Calculated properties

Compound & Symmetry & Functional & Result \\
\hline
Zr$_{5}$Si$_{3}$ & I4/mcm & r2SCAN meta-GGA & imaginary part of the dielectric constant due to interband transitions at 0.5 eV 68; imaginary part of the dielectric constant due to interband transitions at 0.75 eV 53; imaginary part of the dielectric constant due to interband transitions at 1 eV 37; imaginary part of the dielectric constant due to interband transitions at 1.25 eV 24; imaginary part of the dielectric constant due to interband transitions at 1.5 eV 17; imaginary part of the dielectric constant due to interband transitions at 2 eV 14 \\
CoIrSe$_{6}$ & P$\bar{1}$ & r2SCAN meta-GGA & imaginary part of the dielectric constant due to interband transitions at 3 eV 19; imaginary part of the dielectric constant due to interband transitions at 5 eV 7.2 \\
ScPd$_{5}$P & P4/mmm & r2SCAN meta-GGA & imaginary part of the dielectric constant due to interband transitions at 0.5 eV 11; imaginary part of the dielectric constant due to interband transitions at 0.75 eV 15; imaginary part of the dielectric constant due to interband transitions at 1 eV 18; imaginary part of the dielectric constant due to interband transitions at 1.25 eV 29; imaginary part of the dielectric constant due to interband transitions at 1.5 eV 40; imaginary part of the dielectric constant due to interband transitions at 2 eV 33 \\
HfCoB4 & Pbam & r2SCAN meta-GGA & imaginary part of the dielectric constant due to interband transitions at 3 eV 12; imaginary part of the dielectric constant due to interband transitions at 5 eV 11 \\
Cu$_{6}$AlSn & P$\bar{6}$m2 & r2SCAN meta-GGA & imaginary part of the dielectric constant due to interband transitions at 0.5 eV 67; imaginary part of the dielectric constant due to interband transitions at 0.75 eV 18; imaginary part of the dielectric constant due to interband transitions at 1 eV 7.5; imaginary part of the dielectric constant due to interband transitions at 1.25 eV 4.2; imaginary part of the dielectric constant due to interband transitions at 1.5 eV 3.3; imaginary part of the dielectric constant due to interband transitions at 2 eV 3.8 \\
ScMgIn & P3m1 & r2SCAN meta-GGA & imaginary part of the dielectric constant due to interband transitions at 3 eV 14; imaginary part of the dielectric constant due to interband transitions at 5 eV 6.8 \\
Ti$_{5}$Fe$_{4}$Cu & P4/mmm & r2SCAN meta-GGA & imaginary part of the dielectric constant due to interband transitions at 0.5 eV 56; imaginary part of the dielectric constant due to interband transitions at 0.75 eV 37; imaginary part of the dielectric constant due to interband transitions at 1 eV 28; imaginary part of the dielectric constant due to interband transitions at 1.25 eV 25; imaginary part of the dielectric constant due to interband transitions at 1.5 eV 21; imaginary part of the dielectric constant due to interband transitions at 2 eV 25 \\
AcAgHg & P$\bar{6}$m2 & r2SCAN meta-GGA & imaginary part of the dielectric constant due to interband transitions at 0.5 eV 64; imaginary part of the dielectric constant due to interband transitions at 0.75 eV 61; imaginary part of the dielectric constant due to interband transitions at 1 eV 40; imaginary part of the dielectric constant due to interband transitions at 1.25 eV 28; imaginary part of the dielectric constant due to interband transitions at 1.5 eV 23; imaginary part of the dielectric constant due to interband transitions at 2 eV 12 \\
Ta$_{2}$Ru$_{5}$SnB$_{2}$ & P4/mbm & r2SCAN meta-GGA & imaginary part of the dielectric constant due to interband transitions at 3 eV 25; imaginary part of the dielectric constant due to interband transitions at 5 eV 15 \\
Y$_{4}$Pt$_{2}$Ga$_{5}$ & P2/m & r2SCAN meta-GGA & imaginary part of the dielectric constant due to interband transitions at 0.5 eV 96; imaginary part of the dielectric constant due to interband transitions at 0.75 eV 58; imaginary part of the dielectric constant due to interband transitions at 1 eV 37; imaginary part of the dielectric constant due to interband transitions at 1.25 eV 30; imaginary part of the dielectric constant due to interband transitions at 1.5 eV 23; imaginary part of the dielectric constant due to interband transitions at 2 eV 15 \\
Sr$_{2}$Ca$_{2}$Zn$_{3}$ & R$\bar{3}$m & r2SCAN meta-GGA & imaginary part of the dielectric constant due to interband transitions at 0.5 eV 119; imaginary part of the dielectric constant due to interband transitions at 0.75 eV 64; imaginary part of the dielectric constant due to interband transitions at 1 eV 31; imaginary part of the dielectric constant due to interband transitions at 1.25 eV 19; imaginary part of the dielectric constant due to interband transitions at 1.5 eV 9.9; imaginary part of the dielectric constant due to interband transitions at 2 eV 7.5 \\
BaCu$_{3}$Si$_{2}$ & C2/m & r2SCAN meta-GGA & imaginary part of the dielectric constant due to interband transitions at 3 eV 9.4; imaginary part of the dielectric constant due to interband transitions at 5 eV 7.0 \\
L21 Ni$_{2}$HfGa & - & r2SCAN meta-GGA & imaginary part of the dielectric constant due to interband transitions at 3 eV 12; imaginary part of the dielectric constant due to interband transitions at 5 eV 15 \\
LaAgSn & P$\bar{6}$m2 & r2SCAN meta-GGA & imaginary part of the dielectric constant due to interband transitions at 3 eV 12; imaginary part of the dielectric constant due to interband transitions at 5 eV 8.2 \\
ScPdPt & Cmcm & r2SCAN meta-GGA & imaginary part of the dielectric constant due to interband transitions at 0.5 eV 48; imaginary part of the dielectric constant due to interband transitions at 0.75 eV 46; imaginary part of the dielectric constant due to interband transitions at 1 eV 31; imaginary part of the dielectric constant due to interband transitions at 1.25 eV 24; imaginary part of the dielectric constant due to interband transitions at 1.5 eV 19; imaginary part of the dielectric constant due to interband transitions at 2 eV 16 \\
CaSn & Cmcm & r2SCAN meta-GGA & imaginary part of the dielectric constant due to interband transitions at 0.5 eV 7.2; imaginary part of the dielectric constant due to interband transitions at 0.75 eV 10; imaginary part of the dielectric constant due to interband transitions at 1 eV 6.6; imaginary part of the dielectric constant due to interband transitions at 1.25 eV 4.6; imaginary part of the dielectric constant due to interband transitions at 1.5 eV 12; imaginary part of the dielectric constant due to interband transitions at 2 eV 21 \\
Ti3SnCN & P-3m1 & r2SCAN meta-GGA & imaginary part of the dielectric constant due to interband transitions at 3 eV 13; imaginary part of the dielectric constant due to interband transitions at 5 eV 10 \\
BaSr2In & Immm & r2SCAN meta-GGA & imaginary part of the dielectric constant due to interband transitions at 0.5 eV 47; imaginary part of the dielectric constant due to interband transitions at 0.75 eV 30; imaginary part of the dielectric constant due to interband transitions at 1 eV 22; imaginary part of the dielectric constant due to interband transitions at 1.25 eV 16; imaginary part of the dielectric constant due to interband transitions at 1.5 eV 11; imaginary part of the dielectric constant due to interband transitions at 2 eV 7.4 \\
Ni2RhGe & Fmmm & r2SCAN meta-GGA & imaginary part of the dielectric constant due to interband transitions at 3 eV 14; imaginary part of the dielectric constant due to interband transitions at 5 eV 7.5 \\
Cu$_{2}$Ag$_{3}$Zn$_{4}$ & C2/m & r2SCAN meta-GGA & imaginary part of the dielectric constant due to interband transitions at 0.5 eV 102; imaginary part of the dielectric constant due to interband transitions at 0.75 eV 75; imaginary part of the dielectric constant due to interband transitions at 1 eV 27; imaginary part of the dielectric constant due to interband transitions at 1.25 eV 13; imaginary part of the dielectric constant due to interband transitions at 1.5 eV 7.8; imaginary part of the dielectric constant due to interband transitions at 2 eV 4.7 \\
Ag4Te3Se2 & C2/m & r²SCAN+rVV10 & imaginary part of the dielectric constant due to interband transitions at 0.5 eV 34; imaginary part of the dielectric constant due to interband transitions at 0.75 eV 22; imaginary part of the dielectric constant due to interband transitions at 1 eV 19; imaginary part of the dielectric constant due to interband transitions at 1.25 eV 14; imaginary part of the dielectric constant due to interband transitions at 1.5 eV 12; imaginary part of the dielectric constant due to interband transitions at 2 eV 14 \\
Mg$_{5}$Ag$_{4}$In$_{4}$ & I4/m & r2SCAN meta-GGA & imaginary part of the dielectric constant due to interband transitions at 3 eV 5.6; imaginary part of the dielectric constant due to interband transitions at 5 eV 1.0 \\
TiNiCu$_{2}$ & F$\bar{4}$3m & r2SCAN meta-GGA & imaginary part of the dielectric constant due to interband transitions at 3 eV 17; imaginary part of the dielectric constant due to interband transitions at 5 eV 7.6 \\
Zr$_{4}$InC$_{3}$ & P6$_{3}$/mmc & r2SCAN meta-GGA & imaginary part of the dielectric constant due to interband transitions at 0.5 eV 36; imaginary part of the dielectric constant due to interband transitions at 0.75 eV 28; imaginary part of the dielectric constant due to interband transitions at 1 eV 20; imaginary part of the dielectric constant due to interband transitions at 1.25 eV 21; imaginary part of the dielectric constant due to interband transitions at 1.5 eV 21; imaginary part of the dielectric constant due to interband transitions at 2 eV 19 \\
HfPdPtIn & F$\bar{4}$3m & r2SCAN meta-GGA & imaginary part of the dielectric constant due to interband transitions at 0.5 eV 49; imaginary part of the dielectric constant due to interband transitions at 0.75 eV 37; imaginary part of the dielectric constant due to interband transitions at 1 eV 47; imaginary part of the dielectric constant due to interband transitions at 1.25 eV 26; imaginary part of the dielectric constant due to interband transitions at 1.5 eV 16; imaginary part of the dielectric constant due to interband transitions at 2 eV 6.8 \\
BaGa$_{2}$Sn$_{3}$ & P6/mmm & r2SCAN meta-GGA & imaginary part of the dielectric constant due to interband transitions at 3 eV 9.7; imaginary part of the dielectric constant due to interband transitions at 5 eV 3.5 \\
V$_{5}$Ru$_{4}$Ir & P4/mmm & r2SCAN meta-GGA & imaginary part of the dielectric constant due to interband transitions at 3 eV 34; imaginary part of the dielectric constant due to interband transitions at 5 eV 12 \\
CaIrPdGa$_{2}$ & P4/nmm & r2SCAN meta-GGA & imaginary part of the dielectric constant due to interband transitions at 3 eV 9.5; imaginary part of the dielectric constant due to interband transitions at 5 eV 4.6 \\
LaY3B24 & P4/mmm & r2SCAN meta-GGA & imaginary part of the dielectric constant due to interband transitions at 3 eV 6.6; imaginary part of the dielectric constant due to interband transitions at 5 eV 8.5 \\
Hf$_{6}$PtAs$_{2}$ & P$\bar{6}$2m & r2SCAN meta-GGA & imaginary part of the dielectric constant due to interband transitions at 3 eV 15; imaginary part of the dielectric constant due to interband transitions at 5 eV 11 \\
Nb$_{2}$CSe$_{2}$ & R$\bar{3}$m & r²SCAN+rVV10 & imaginary part of the dielectric constant due to interband transitions at 0.5 eV 32; imaginary part of the dielectric constant due to interband transitions at 0.75 eV 32; imaginary part of the dielectric constant due to interband transitions at 1 eV 26; imaginary part of the dielectric constant due to interband transitions at 1.25 eV 8.8; imaginary part of the dielectric constant due to interband transitions at 1.5 eV 10; imaginary part of the dielectric constant due to interband transitions at 2 eV 10 \\
Ti3V2Zn & P4/mmm & r2SCAN meta-GGA & imaginary part of the dielectric constant due to interband transitions at 0.5 eV 58; imaginary part of the dielectric constant due to interband transitions at 0.75 eV 49; imaginary part of the dielectric constant due to interband transitions at 1 eV 28; imaginary part of the dielectric constant due to interband transitions at 1.25 eV 21; imaginary part of the dielectric constant due to interband transitions at 1.5 eV 24; imaginary part of the dielectric constant due to interband transitions at 2 eV 19 \\